Calculated properties

Calculations on Ru7 Sc1 Zr1 (space group Cm, No. 8) with r2SCAN yield a unit-cell volume (Z = 2) of 285.1 Å³ and a volume per atom of 15.84 Å³.
With MACE-MPA-0 (machine-learned potential), we obtain for Au1 In1 S2 (space group P3m1, No. 156) a unit-cell volume of 102.9 Å³, a number of atoms in the cell of 4 and a volume per atom of 25.73 Å³.
Calculations on RhPdAs (space group P-62m) with r²SCAN+D3(BJ) yield a unit-cell volume of 131.5 Å³, a number of formula units Z of 3 and a volume per atom of 14.61 Å³.
With PET-OMat-S (machine-learned potential), we obtain for Bi1 O6 Sr2 Ta1 (space group P4/mmm, No. 123) a unit-cell volume (10 atoms) of 156.8 Å³.
With MACE-MPA-0 (machine-learned potential), we obtain for Ce1 Sn3 (space group Pm-3m, No. 221) a unit-cell volume of 104.4 Å³ and a number of atoms in the cell of 4.
Calculations on InGaPSb (space group R3m) with PBE yield a unit-cell volume (hexagonal axes, 12 atoms) of 340.9 Å³.
Calculations on Y2Te3 (space group P2/m) with rev-vdW-DF2 yield a unit-cell volume of 686.4 Å³ and a number of formula units Z of 4.
With MACE-MPA-0 (machine-learned potential), we obtain for Cs1 H2 K1 Pd1 (space group I4mm, No. 107) a unit-cell volume of 256.2 Å³ and a number of atoms in the cell of 10.
With r2SCAN, we obtain for I3 In2 Na1 (space group Immm, No. 71) a unit-cell volume (Z = 2) of 476.9 Å³ and a volume per atom of 39.74 Å³.
With r2SCAN, we obtain for Ir1 Si2 (space group Fm-3m, No. 225) a unit-cell volume of 183.2 Å³, a number of atoms in the cell of 12 and a volume per atom of 15.27 Å³.
With rev-vdW-DF2, we obtain for Be2 Pb3 S5 (space group R3m, No. 160) a unit-cell volume (hexagonal axes) of 663.2 Å³, a number of atoms in the cell of 30 and a volume per atom of 22.11 Å³.
Calculations on FeCuC (space group P-3m1) with r2SCAN yield a unit-cell volume (Z = 6) of 201.8 Å³.
Calculations on MnP-type IrSi (space group Pnma) with r²SCANh yield a unit-cell volume (Z = 4) of 111.8 Å³.
Calculations on Pd1 Zn5 (space group P-62m, No. 189) with r2SCAN yield a unit-cell volume (Z = 1) of 83.52 Å³.
Calculations on Hf1 Mo1 P1 (space group P-62m, No. 189) with PET-MAD-S 1.6 (machine-learned potential) yield a unit-cell volume of 141.2 Å³ and a number of formula units Z of 3.
With PET-MAD-S 1.6+D3(BJ) (machine-learned potential), we obtain for K1 Li1 S1 (space group P-6m2, No. 187) a unit-cell volume of 67.16 Å³ and a number of atoms in the cell of 3.